formula & space group & system & method & remark & result \\
\hline
monoclinic palladium selenate & C2/c, no. 15 & - & DFT (PBEsol) & - & lowest optical-branch frequency at the BZ center (negative for an imaginary mode) 94.66 cm-1; mean high-frequency relative permittivity 4.684; long-wavelength index of refraction (isotropic average) 2.164 \\
tetragonal Sn2Ru2LaSc & P4mm, no. 99 & - & MACE-MPA-0 (machine-learned potential) & - & lowest optical-branch frequency at the BZ center (negative for an imaginary mode) 75.19 cm-1 \\
orthorhombic Zn6SeTe5 & Pmm2, no. 25 & - & r2SCAN meta-GGA & - & lowest optical-branch frequency at the BZ center (negative for an imaginary mode) 39.24 cm-1; direction-averaged lattice contribution to the thermal conductivity at room temperature 11.09 W/m·K; mean κ_lat of the monoisotopic crystal at room temperature 11.45 W/m·K \\
monoclinic Ca2Ge3O8 & C2/m, no. 12 & - & r2SCAN meta-GGA & - & lowest optical-branch frequency at the BZ center (negative for an imaginary mode) 131.4 cm-1; mean high-frequency relative permittivity 3.401; long-wavelength index of refraction (isotropic average) 1.844 \\
trigonal InLiCs2F6 & P-3m1, no. 164 & shear strain of +0.75% between the [11-20] and [0001] directions & HSE06 hybrid DFT & - & lowest optical-branch frequency at the BZ center (negative for an imaginary mode) 38.90 cm-1 \\
hexagonal HgSrSi & P63/mmc, no. 194 & +0.8% [0001] uniaxial strain & DFT (PBEsol) & - & lowest optical-branch frequency at the BZ center (negative for an imaginary mode) 45.80 cm-1 \\
orthorhombic PdLa2Si3 & Pmm2, no. 25 & (001) biaxial strain, ε = +2% & PET-MAD-S 1.6 (machine-learned potential) & - & lowest optical-branch frequency at the BZ center (negative for an imaginary mode) 73.95 cm-1 \\
Na2InGaSe4 & I-4 & at 1 GPa & DFT (PBEsol) & doubtful: it relaxed to a cell whose proportions differ from the given one's by over 8% & lowest optical-branch frequency at the BZ center (negative for an imaginary mode) 46.60 cm-1 \\
orthorhombic RbH2I & Pmmn, no. 59 & in the CsH2I lattice & r2SCAN meta-GGA & - & lowest optical-branch frequency at the BZ center (negative for an imaginary mode) -152.3 cm-1; mean high-frequency relative permittivity 2.449; long-wavelength index of refraction (isotropic average) 1.565 \\
MgHf2C & P63/mmc & - & MACE-MPA-0 (machine-learned potential) & - & lowest optical-branch frequency at the BZ center (negative for an imaginary mode) 25.42 cm-1 \\
Ti2N & P-3m1 & +2.4% shear strain between [11-20] and [1-100] & r2SCAN meta-GGA & - & lowest optical-branch frequency at the BZ center (negative for an imaginary mode) 196.6 cm-1 \\
La2Al2TeSe3 & Pm & on the lattice of La2Ga2TeSe3 & DFT (PBEsol) & - & lowest optical-branch frequency at the BZ center (negative for an imaginary mode) 77.78 cm-1 \\